Compound  Space group  Case  Theory  Remark  Result
Zn-In-O glass (cation ratio Zn:In = 59:41)  -  -  r2SCAN+rVV10  a learned potential made the glass  harmonic c_V at 500 K 0.481 kJ/(kg K); harmonic c_V at 600 K 0.494 kJ/(kg K)
TaV  P6_3/mmc  -  r2SCAN  -  electric field gradient (EFG) V_zz at vanadium nuclei -2.55 ×10²¹ V/m²; η_Q(V) 0.58; absolute value of eQV_zz/h at the vanadium nucleus 3.20 MHz; frequency of the uppermost V NQR line 0.662 MHz
La3Mg3Ir2In  P-62m  -  r2SCAN  -  lightness (L*) 79; CIELAB a* 1; b* coordinate in CIELAB colour space 0.00; C* (CIELAB color) 1
ordered TiI0.5Cl1.5  Pmn2_1  -  r2SCAN+U+rVV10  -  computed bandgap 2.10 eV
LaB6(111)/PtIn2(111) interface  -  -  r2SCAN+rVV10  -  W_sep 1.16 J m-2; closest atomic contact across the interface 2.32 Å; V_CPD -0.488 eV
CsCuAs  C2/m  -  r2SCAN+rVV10  -  ΔH_f -0.38 eV per atom
Pb2Se5  P1  -  r2SCAN + spin-orbit coupling  The undoped crystal's own electrons and holes change the coefficient by 10 μV/K or more up to 10¹⁸ per cm³ at 300 K, up to 10¹⁹ at 600 K and up to 10²⁰ at 900 K, and the second set's often at heavier doping and lower temperature too. Those values, of which some even have their sign reversed, hang on the gap, and on giving electrons and holes the same relaxation time. r2SCAN usually makes a gap too narrow. HSE06 gives these bands a gap of 0.59 eV  largest principal value of the undoped σ/τ tensor at 300 K 0.055 ×10¹⁸ per Ω m s; largest principal value of the undoped σ/τ tensor at 600 K 1.8 ×10¹⁸ per Ω m s; largest principal value of the undoped σ/τ tensor at 900 K 7.9 ×10¹⁸ per Ω m s; second-highest principal conductivity over scattering time at 300 K without doping 0.016 ×10¹⁸ per Ω m s; second-highest principal conductivity over scattering time at 600 K without doping 0.39 ×10¹⁸ per Ω m s; second-highest principal conductivity over scattering time at 900 K without doping 1.7 ×10¹⁸ per Ω m s
TiTa(PO4)3  R3c  -  r2SCAN  -  largest squared electromechanical coupling factor for thickness-shear vibration 0.1 %; largest effective e_31 of a substrate-clamped film 0.06 C/m²; maximum energy harvesting figure of merit 0.03 GPa
CdAlPSe  R3m  constrained to the ZnAlPSe lattice  PET-OMat-S (machine-learned potential)  -  lowest ω_opt(Γ) (< 0 if imaginary) 37.27 cm⁻¹
CdHf(BO3)2  R-3  -  r2SCAN shifted to the HSE06 gap  -  refractive index perpendicular to the c axis at 589 nm 1.88; n_c(589 nm) 1.80
RhCu2In  P4/mmm  +2.4% [001] uniaxial strain  r2SCAN  -  lowest ω_opt(Γ) (< 0 if imaginary) 115.8 cm⁻¹
Ba2CoPO6  Fm-3m  nonmagnetic calculation  TASK  -  density of states N(E) averaged over approximately E_F ± 0.4 eV 0.592 states/eV per atom
cubic Y2O3  Ia-3  Ho_Y defect, Wyckoff 24d, x = 0.28, y = 0, z = 0.25, optimal growth conditions for forming this defect  r2SCAN with HSE06 band edges  further charges may be stable  ΔH_f (E_F = E_VBM + E_g/2) 0.10 eV
Co4Nb2O9  P-3c1  -  r2SCAN+U  -  average phonon frequency of the Co atoms 197 cm⁻¹; average phonon frequency of the Nb atoms 242 cm⁻¹; average phonon frequency of the O atoms 423 cm⁻¹
CoAsS  Pmn2_1  Br_S defect, at the allowed chemical potentials that minimize its formation energy  r2SCAN with HSE06 band edges  further charges may be stable  ΔH_f (E_F = E_VBM + E_g/2) 1.87 eV
ZrFeCoSn  F-43m  -  r2SCAN  -  ΔH_f -0.24 eV per atom
Sr4RhAg3  Pmm2  -  r2SCAN  -  interband ε_2 at 3 eV 6.2; interband ε_2 at 5 eV 2.6
Nb4MoSb4  I4/m  -  r2SCAN  -  cell volume per atom 21.2 Å3/atom
Bi3FeMo2O12  C2/c  -  r2SCAN+U, with HSE06's ε∞  -  static ε_r 26.3
VP2  C2/m  electrons as charge carriers  r2SCAN + spin-orbit coupling  The undoped crystal's own electrons and holes change the coefficient by 10 μV/K or more up to 10²⁰ per cm³ at 300 K, up to 10²¹ at 600 K and up to 10²¹ at 900 K, and the second set's often at heavier doping and lower temperature too. Those values hang on the overlap, and on giving electrons and holes the same relaxation time. r2SCAN can close a real gap. HSE06 gives these bands no gap  thermopower S with 1e+18 carriers/cm³ at 300 K 0 uV/K; thermopower S with 1e+19 carriers/cm³ at 300 K -1 uV/K; thermopower S with 1e+20 carriers/cm³ at 300 K -10 uV/K; thermopower S with 1e+21 carriers/cm³ at 300 K -41 uV/K
Y6ZnIn  I4/mmm  -  r2SCAN  -  logarithmic volume derivative of the magnetic moment -0.06; K 49.9 GPa
HfFe6Ge6  Immm  -  r2SCAN  -  number of electrons in occupied 4p states per Ge atom 3.0; centroid of the occupied Ge 4p PDOS (E_F = 0) -4.26 eV
VPd6Sb  P4/mmm  -  r2SCAN  -  PDOS(E_F) of vanadium 3d orbitals per eV per atom of V 1.74; PDOS(E_F) of palladium 4d orbitals per eV per atom of Pd 0.31; PDOS(E_F) of antimony 5s orbitals per eV per atom of Sb 0.018; PDOS(E_F) of antimony 5p orbitals per eV per atom of Sb 0.58
CoPt8  I4/mmm  (100) surface, outermost layer 3 Pt, subsurface CoPt2  r2SCAN  -  local moment on the cobalt atoms nearest the surface 2.37 μ_B